Simulation summary

Q: What does HSE06 + spin-orbit coupling give for electrons in C20H12FeN8Pd (P-1) (remark: The electrons are so heavy that they may hop rather than move in bands, which the calculation assumes)?
A: The 600 K Seebeck coefficient when doped to 1e+18 carriers per cubic centimeter is -735 μV K⁻¹, the 600 K Seebeck coefficient when doped to 1e+19 carriers per cubic centimeter is -536 μV K⁻¹, the 600 K Seebeck coefficient when doped to 1e+20 carriers per cubic centimeter is -336 μV K⁻¹ and the 600 K Seebeck coefficient when doped to 1e+21 carriers per cubic centimeter is -120 μV K⁻¹.

Q: What does HSE06 + spin-orbit coupling give for electrons in TeO2 (Pmc21)?
A: The 600 K Seebeck coefficient when doped to 1e+18 carriers per cubic centimeter is -695 μV K⁻¹, the 600 K Seebeck coefficient when doped to 1e+19 carriers per cubic centimeter is -497 μV K⁻¹, the 600 K Seebeck coefficient when doped to 1e+20 carriers per cubic centimeter is -303 μV K⁻¹ and the 600 K Seebeck coefficient when doped to 1e+21 carriers per cubic centimeter is -130 μV K⁻¹.

Q: What does HSE06 + spin-orbit coupling give for electrons in the conduction band of Cu4SrAs2 (No. 166)?
A: The 600 K Seebeck coefficient when doped to 1e+18 carriers per cubic centimeter is -18 μV K⁻¹, the 600 K Seebeck coefficient when doped to 1e+19 carriers per cubic centimeter is -18 μV K⁻¹, the 600 K Seebeck coefficient when doped to 1e+20 carriers per cubic centimeter is -18 μV K⁻¹ and the 600 K Seebeck coefficient when doped to 1e+21 carriers per cubic centimeter is -20 μV K⁻¹.

Q: What does r2SCAN + spin-orbit coupling give for electrons in the conduction band of ReO3-type WO3 (remark: The undoped crystal's own electrons and holes change the coefficient by 10 μV/K or more up to 10¹⁹ per cm³ at 900 K, and the second set's often at heavier doping and lower temperature too. Those values hang on the gap, and on giving electrons and holes the same relaxation time. r2SCAN usually makes a gap too narrow. HSE06 gives these bands a gap of 1.51 eV)?
A: The 600 K Seebeck coefficient when doped to 1e+18 carriers per cubic centimeter is -556 μV K⁻¹, the 600 K Seebeck coefficient when doped to 1e+19 carriers per cubic centimeter is -372 μV K⁻¹, the 600 K Seebeck coefficient when doped to 1e+20 carriers per cubic centimeter is -210 μV K⁻¹ and the 600 K Seebeck coefficient when doped to 1e+21 carriers per cubic centimeter is -79 μV K⁻¹.